r2SCAN+U predicts that NaTlUCl6 in P-31c has a hull distance of 3 meV per atom and a ρ of 3.80 g/cm^3. r2SCAN gives La2Ni3IrGe4 in P-4m2 a DOS at the Fermi level of 0.49 per eV per atom. r2SCAN gives YIrC2 in Amm2 (remark: with spin-orbit coupling) a signed distance to the hull of all other phases (positive above) of 106 meV per atom. r2SCAN gives SrRuSi2 in P21/m an average volume per atom of 19 A^3/atom. r2SCAN predicts that SrNbSi2O7 in C2 has a conduction-band effective mass at 17° from the normal to the (001) plane of 3.7 m₀, an electron effective mass along b of 6.2 m₀ and a m_e* at 17° from a of 16 m₀. r2SCAN predicts that Pb3Zn2Te5 in R-3m has an average volume per atom of 30 A^3/atom. r2SCAN+rVV10 predicts that KPdNpSe3 in Cmcm has a ΔE_f of -1.3 eV/atom. mBEEF gives TaNbZn2 in P4mm an average DOS within approximately ±0.4 eV of the Fermi level of 0.782 states/eV per atom and a mixing energy relative to TaZn and NbZn in the P4/nmm structure of 0.087 meV per atom. r2SCAN with HSE06 band edges gives La on Ba's site in BaSnF6 in R-3 a number of unpaired electrons per defect of charge +1 of 0.00, a number of unpaired electrons per defect of charge 0 of 1 and a number of unpaired electrons per defect of charge -1 of 0.00. r2SCAN predicts that Ba4Sm4Zn2Ni2Mn2Fe2O21 in P-4m2 (remark: 4f levels left out) has a calculated energy gap of 0.5 eV. r2SCAN+U predicts that PaPuMoO6 in P-31c has a hull distance of 144 meV per atom and a ρ of 8.57 g/cm^3. r2SCAN+U gives K2Np(PO4)2 in P-3 an on-site magnetic moment m_Np of 2.64 μ_B.